Calculated properties

According to DFT-r2SCAN, LiCu<sub>3</sub>Ga<sub>4</sub>S<sub>8</sub> (space group P-4) has a mass that the first step takes up as O2 of 4.4 %.